Simulation summary

Q: What does r2SCAN give for Sr3SbO6 in R-3?
A: The calculated band gap with spin-orbit coupling is 0.00 eV.

Task: estimate the HSE06 result for the random-alloy phase of Zn0.943Pb0.057Te in No. 216.
Answer: calculated band gap with spin-orbit coupling 1.80 eV

Task: estimate the r2SCAN result for Sn4Cu2NbTi in No. 99.
Answer: calculated band gap with spin-orbit coupling 0.00 eV

Q: What does r2SCAN give for HfAgGa2 in P4/mmm?
A: The calculated band gap with spin-orbit coupling is 0.00 eV.

Task: estimate the HSE06 result for the random-alloy phase of In2Si0.7Ge1.3O7 in No. 12.
Answer: calculated band gap with spin-orbit coupling 4.12 eV, calculated least direct gap 4.15 eV and calculated gap bowing 0.19 eV

In the lab, AuSe (α, C2/m) shows a band gap of 0.6 eV (bulk).
Task: estimate the HSE06 result for AuSe in C2/c.
Answer: calculated band gap with spin-orbit coupling 0.00 eV

Task: estimate the r2SCAN result for AuRhTi2 in No. 123.
Answer: calculated band gap with spin-orbit coupling 0.00 eV

Q: What does r2SCAN give for Hf5Sc in No. 8?
A: The calculated band gap with spin-orbit coupling is 0.00 eV.